Computed values

formula	symmetry	functional	result
B31 nickel monosilicide	-	r2SCAN	Ni–Si nearest-neighbor distance 2.26 angstrom
RbSr2IrO5	Immm	r2SCAN	Ir–O nearest-neighbor distance 1.96 angstrom; Sr–O nearest-neighbor distance 2.46 angstrom; Rb–O nearest-neighbor distance 3.02 angstrom
Br5PaPu	#11	r²SCAN+rVV10	Pa–Br nearest-neighbor distance 2.93 angstrom; Pu–Br nearest-neighbor distance 2.98 angstrom
La2RuPN	P4/nmm	r2SCAN	La–N nearest-neighbor distance 2.33 angstrom; Ru–P nearest-neighbor distance 2.34 angstrom
MnGa2Br8	C2/m	r²SCAN+U+rVV10	Ga–Br nearest-neighbor distance 2.28 angstrom; Mn–Br nearest-neighbor distance 2.68 angstrom
S2SeSr	#15	r²SCAN+rVV10	Se–S nearest-neighbor distance 2.23 angstrom; Sr–S nearest-neighbor distance 2.95 angstrom
CoCrKSe3	#11	r2SCAN	Co–Se nearest-neighbor distance 2.35 angstrom; Cr–Se nearest-neighbor distance 2.51 angstrom; K–Se nearest-neighbor distance 3.29 angstrom
Au6SiSr2Zn	#166	r2SCAN	Au–Si nearest-neighbor distance 2.43 angstrom; Au–Zn nearest-neighbor distance 2.54 angstrom; Sr–Au nearest-neighbor distance 3.46 angstrom
Cu3Ga2Hf2Ni	#156	r2SCAN	Ni–Ga nearest-neighbor distance 2.45 angstrom; Cu–Ga nearest-neighbor distance 2.48 angstrom; Hf–Ni nearest-neighbor distance 2.62 angstrom; Hf–Cu nearest-neighbor distance 2.64 angstrom
AgK2S8Sn3	#160	r²SCAN+rVV10	Sn–S nearest-neighbor distance 2.55 angstrom; Ag–S nearest-neighbor distance 2.61 angstrom; K–S nearest-neighbor distance 2.97 angstrom
CaO8P2Pa	#2	r2SCAN	P–O nearest-neighbor distance 1.53 angstrom; Pa–O nearest-neighbor distance 2.35 angstrom; Ca–O nearest-neighbor distance 2.42 angstrom
Ba4Cr2NbS9	#150	r2SCAN	Cr–S nearest-neighbor distance 2.37 angstrom; Nb–S nearest-neighbor distance 2.46 angstrom; Ba–S nearest-neighbor distance 3.08 angstrom
Hf2IrPd	C2/m	r2SCAN	Hf–Ir nearest-neighbor distance 2.68 angstrom; Hf–Pd nearest-neighbor distance 2.77 angstrom
CoLaSc2	#123	r2SCAN	Sc–Co nearest-neighbor distance 2.74 angstrom; nearest-neighbour La–La distance 3.25 angstrom
lindgrenite (Cu3H2Mo2O10)	-	r²SCAN+U	O–H nearest-neighbor distance 0.98 angstrom; Mo–O nearest-neighbor distance 1.75 angstrom; Cu–O nearest-neighbor distance 1.93 angstrom
Ho2In	#194	r2SCAN	Ho–In nearest-neighbor distance 3.08 angstrom; nearest-neighbour Ho–Ho distance 3.34 angstrom
C20H12Cl2N2Pd	#2	r²SCAN+rVV10	H–C nearest-neighbor distance 1.08 angstrom; nearest-neighbour C–C distance 1.21 angstrom; N–C nearest-neighbor distance 1.34 angstrom; N–Pd nearest-neighbor distance 2.00 angstrom; Pd–Cl nearest-neighbor distance 2.33 angstrom
AsGeS2Th4	#10	r²SCAN+rVV10	Th–S nearest-neighbor distance 2.89 angstrom; Th–Ge nearest-neighbor distance 2.96 angstrom; Th–As nearest-neighbor distance 2.98 angstrom
YPd3Au4	I4/mmm	r2SCAN	Pd–Au nearest-neighbor distance 2.80 angstrom; Y–Pd nearest-neighbor distance 2.93 angstrom
AuGaY	#44	r2SCAN	Au–Ga nearest-neighbor distance 2.61 angstrom; Y–Ga nearest-neighbor distance 3.05 angstrom; Y–Au nearest-neighbor distance 3.08 angstrom
AuCa6Pt2	#71	r2SCAN	Ca–Pt nearest-neighbor distance 3.00 angstrom; Ca–Au nearest-neighbor distance 3.07 angstrom
Pt2GeBi3	Pm	r²SCAN+rVV10	Pt–Ge nearest-neighbor distance 2.51 angstrom; Pt–Bi nearest-neighbor distance 2.71 angstrom
CrNb2Te6	P-1	r²SCAN+rVV10	Cr–Te nearest-neighbor distance 2.69 angstrom; Nb–Te nearest-neighbor distance 2.73 angstrom
Al3Ge2Mg3Rh	#189	r2SCAN	Rh–Al nearest-neighbor distance 2.56 angstrom; Al–Ge nearest-neighbor distance 2.61 angstrom; Mg–Rh nearest-neighbor distance 2.71 angstrom